First-principles data

With r²SCAN, we obtain for NaGaGe2O6 in C2/c an electron Fröhlich coupling constant of 1.65, a binding energy of the electron polaron of 114 meV, a m*_pol (electron) of 0.46 m₀, a Fröhlich polaron coupling constant for holes of 5.46, a binding energy E_pol of a hole polaron of 399 meV and an average longitudinal optical (LO) phonon energy of 67 meV.
Calculations on Sn3SiO8 in Immm with r²SCAN yield a lowest zone-center optical phonon frequency (negative if imaginary) of 107.1 cm⁻¹, a lattice thermal conductivity at room temperature, averaged over x, y and z of 18.03 W/(m·K) and a κl,avg (300 K, no isotope scattering) of 18.55 W/(m·K).